Calculated properties

Q: What does r2SCAN+rVV10 give for PbIn2SnCl6 in R3?
A: The distance to the convex hull is 63 meV atom⁻¹, the energy of cohesion is 3.14 eV per atom, the mass density is 4.38 g/cm³ and the energy of formation including the spin-orbit interaction is -1.130 eV per atom.

Q: What does r2SCAN give for SrLa2SnO6 in R-3?
A: The distance to the convex hull is 71 meV atom⁻¹, the energy of cohesion is 6.01 eV per atom, the mass density is 6.16 g/cm³ and the energy of formation including the spin-orbit interaction is -3.009 eV per atom.

Task: estimate the r2SCAN+rVV10 result for InGaBr4 in P2/c.
Answer: distance to the convex hull 0.0 meV atom⁻¹, energy of cohesion 2.83 eV per atom and mass density 4.21 g/cm³

Task: estimate the r2SCAN+U result for NaGe2VO6 in C2/c.
Answer: distance to the convex hull 0.0 meV atom⁻¹ and mass density 4.52 g/cm³

As measured, CuCr2O7(H2O)2 (P-1) has a density of 2.283 g/cm³.
Task: estimate the r2SCAN+rVV10 result for CuCr2O7·2H2O in P21/c.
Answer: distance to the convex hull 0.0 meV atom⁻¹, energy of cohesion 4.29 eV per atom and mass density 3.11 g/cm³

Q: What does r2SCAN give for EuFeOSe in Cmc21?
A: The distance to the convex hull is 58 meV atom⁻¹, the energy of cohesion is 4.88 eV per atom and the mass density is 6.27 g/cm³.

Task: estimate the r2SCAN+rVV10 result for C9H8O4 in P-1.
Answer: distance to the convex hull 311 meV atom⁻¹, energy of cohesion 5.04 eV per atom and mass density 1.51 g/cm³

Task: estimate the r2SCAN+U+rVV10 result for Co(O2)F2 in P2/c.
Answer: distance to the convex hull 8 meV atom⁻¹ and mass density 3.15 g/cm³